Calculated properties

We ran r2SCAN meta-GGA on Nb2Cr4Si5 (Ibam) and found that its bulk modulus is 167 GPa.
We ran HSE06 hybrid DFT on nitrogen at the oxygen position (N_{O}) in MgZnO2 (Pmc21) (2a site at (0, 0.16, 0.62)) and found that its zero phonon line (hole capture at charge -1) is 2.34 eV, its relaxation energy (hole capture at charge -1) is 0.85 eV, its mean phonon energy (hole capture at charge -1) is 58 meV, its lower bound on the Huang Rhys factor (hole capture at charge -1) is 14.6, its classical barrier to nonradiative capture (hole capture at charge -1) is 0.65 eV and its emission peak if radiative (hole capture at charge -1) is 1.49 eV.
We ran r2SCAN+U on CoSn(BO3)2 (R-3) and found that its formation energy is -2.2 eV per atom.
When Ni5PdS8 (F-43m) is calculated with r2SCAN meta-GGA, the electrons per atom (filled shells, Ni 3d) is 8.5, the band centre from the Fermi level (filled shells, Ni 3d) is -2.88 eV, the electrons per atom (filled shells, Pd 4d) is 8.9, the band centre from the Fermi level (filled shells, Pd 4d) is -3.49 eV, the electrons per atom (filled shells, S 3p) is 4.5 and the band centre from the Fermi level (filled shells, S 3p) is -4.49 eV.